Compound & Space group & System & Method & Result \\
\hline
WTaB$_2$ & Amm2, no. 38 & wavelength: 633, thickness: 10 & r²SCAN & chroma C* 6; share of sunlight that a flat surface absorbs 38 %; share of daylight that a film 10 nm thick passes 27 %; width of the hyperbolic range of photon energy 0.00 eV \\
MgZrSi & Pnma & wavelength: 633, thickness: 10 & GGA-PBEsol & chroma C* 0.00; share of sunlight that a flat surface absorbs 46 %; share of daylight that a film 10 nm thick passes 23 %; width of the hyperbolic range of photon energy 0.00 eV \\
CdHg$_2$Sr & Fm$\bar{3}$m, no. 225 & wavelength: 633, thickness: 10 & GGA-PBEsol & chroma C* 23; share of sunlight that a flat surface absorbs 23 %; transmittance of daylight through a film 10 nm thick 47 %; width of the hyperbolic range of photon energy 0.00 eV; contrast of the reflectance between polarisations at 633 nm 0 points \\
SnZn$_3$Cu$_2$Pd$_2$ & R$\bar{3}$m, no. 166 & wavelength: 800, thickness: 10 & GGA-PBEsol & chroma C* 11; share of sunlight that a flat surface absorbs 27 %; transmittance of daylight through a film 10 nm thick 45 %; width of the hyperbolic range of photon energy 0.00 eV; contrast of the reflectance between polarisations at 800 nm 5 points \\
YNbCo2Ge2Si2 & Immm & wavelength: 633, thickness: 10 & r²SCAN & chroma C* 1; share of sunlight that a flat surface absorbs 50 %; transmittance of daylight through a film 10 nm thick 25 %; width of the hyperbolic range of photon energy 0.00 eV; contrast of the reflectance between polarisations at 633 nm 6 points \\